{"compound": "AgAuSe", "space_group": "Cmcm", "method": "DFT (PBEsol)", "volume of the conventional unit cell [Å³]": 260.8, "number of formula units Z": 4}
{"compound": "hexagonal boron monophosphide", "space_group": "P-6m2", "method": "DFT-LDA", "unit cell volume (Z = 2) [Å³]": 60.24, "volume per atom [Å³]": 15.06}